Computed values

r2SCAN meta-GGA predicts that In₂TiF₆ (space group C2/m) (remark: doubtful: it relaxed to a cell whose proportions differ from the given one's by over 8%) has a volume of the unit cell of 324.1 Å³, a number of atoms in the cell of 18 and a volume per atom of 18.01 Å³.
PET-MAD-S 1.6 (machine-learned potential) predicts that brownmillerite Sr2In2O5 (space group Ima2) has a volume of the unit cell of 561.8 Å³ and a number of formula units Z of 4.
r2SCAN meta-GGA gives BaMgZnAs₂ (space group I4̄m2) a volume of the conventional unit cell (10 atoms) of 243.3 Å³.
MACE-MPA-0 (machine-learned potential) predicts that LaYSb₂ (space group R3̄m) has a conventional cell volume (hexagonal axes, Z = 3) of 390.5 Å³.